First-principles data

Pb (100)/1L-MoS2 was studied in r2SCAN+rVV10 with HSE06 band edges (remark: this method failed a lab check: a barrier's change between two contacts, against spectra), where its φBn equals 0.315 eV and its φBp equals 1.763 eV. Within r2SCAN meta-GGA, Y3MgAlS7 (P63) is found to have an E_f of -2.0 eV per atom. Ga2InP3 (P3m1) was studied in DFT (PBEsol), where its CBM effective mass equals 0.19 mₑ. Within r2SCAN+rVV10, CsTl2InCl4 (P2/m) is found to have an electron effective mass along [101] of 0.32 mₑ, a b-axis electron effective mass of 0.34 mₑ and an electron effective mass along [10−1] of 1.7 mₑ. Within r2SCAN+rVV10, K2Sc9Te10 (P-3m1) is found to have a density ρ of 4.92 g/cm³, an energy above the convex hull of competing phases of 47 meV/atom, a cohesion energy of 4.39 eV per atom and a density of states at the Fermi level of 0.59 per eV per atom. Electrons in Sr2PdTiO6 (I4/m) was studied in r2SCAN+SOC (remark: The undoped crystal's own electrons and holes change the coefficient by 10 μV/K or more up to 10¹⁸ per cm³ at 900 K, and the second set's often at heavier doping and lower temperature too. Those values hang on the gap, and on giving electrons and holes the same relaxation time. r2SCAN usually makes a gap too narrow. HSE06 gives these bands a gap of 2.27 eV), where its S at carrier concentration 1e+18 cm⁻³ and T = 300 K equals -549 μV/K, its S at carrier concentration 1e+19 cm⁻³ and T = 300 K equals -352 μV/K, its S at carrier concentration 1e+20 cm⁻³ and T = 300 K equals -169 μV/K and its S at carrier concentration 1e+21 cm⁻³ and T = 300 K equals -54 μV/K. ScZn11Al (C2/m) was studied in r2SCAN meta-GGA, where its unscreened free-electron (Drude) plasma energy equals 5.56 eV, its minimum unscreened plasma energy over polarizations equals 5.03 eV, its lowest bulk plasmon energy equals 12.89 eV, its LSPR quality factor −ε′/ε″ (λ = 633 nm) equals 0.03, its total solar absorptance of an opaque surface equals 32 % and its visible light transmittance of a 10 nm film equals 9 %. CoMn4O8 (C2/m) (at 600 K) was studied in r2SCAN+U, where its cutoff frequency for 50% of the phonon heat transport in 100 nm grains equals 116 1/cm and its cutoff frequency for 90% of the phonon heat transport in 100 nm grains equals 363 1/cm. Within r2SCAN meta-GGA, Li4NI (Pbcm) is found to have an E_f of -0.8 eV per atom. Within r2SCAN meta-GGA, K3In(AsO4)2 (C2/m) is found to have an energy above hull (E_hull) of 0.0 meV/atom, a cohesion energy of 4.21 eV per atom and a density ρ of 3.96 g/cm³. Within r2SCAN meta-GGA, ScTiO (P4/nmm) is found to have a shear modulus of elasticity of 75.4 GPa, a Young's modulus of 193 GPa, a lateral contraction ratio ν of 0.28, a density ρ of 4.51 g/cm³, a bulk modulus under hydrostatic loading of 148 GPa and a universal elastic anisotropy (AU) of 0.49. Within r2SCAN meta-GGA, Y2Ni2Zn15 (R-3m) is found to have an imaginary part of the interband dielectric function at 0.5 eV of 120, an imaginary part of the interband dielectric function at 0.75 eV of 72, an imaginary part of the interband dielectric function at 1 eV of 42, an imaginary part of the interband dielectric function at 1.25 eV of 30, an imaginary part of the interband dielectric function at 1.5 eV of 24 and an imaginary part of the interband dielectric function at 2 eV of 18.